Task: estimate the r2SCAN meta-GGA result for fergusonite LuNbO4 in C2/c.
Answer: density 7.75 g/cm³, energy above competing phases -105 meV/atom and cohesive energy 7.11 eV/atom